DFT results

When hexagonal CsMo3O9 (No. 191) is calculated with r2SCAN+rVV10, the ω_p,a is 2.80 eV, the b-axis plasma energy ħω_p is 2.80 eV, the intraband plasma frequency for c-axis polarisation is 4.62 eV and the ħω_p (largest principal component) is 4.62 eV.
We ran r²SCAN on triclinic Ca4N4Os (No. 2) and found that its ω_p,a is 0.35 eV, its b-axis plasma energy ħω_p is 0.36 eV and its intraband plasma frequency for c-axis polarisation is 0.30 eV.
When cubic Laves phase Cr2Ta is calculated with r2SCAN+rVV10, the ω_p,a is 4.18 eV, the b-axis plasma energy ħω_p is 4.18 eV, the intraband plasma frequency for c-axis polarisation is 4.18 eV and the ħω_p (largest principal component) is 4.18 eV.